Calculations on antiperovskite Mn4N in Pm-3m with r2SCAN yield a unit cell volume (5 atoms) of 62.70 Å³.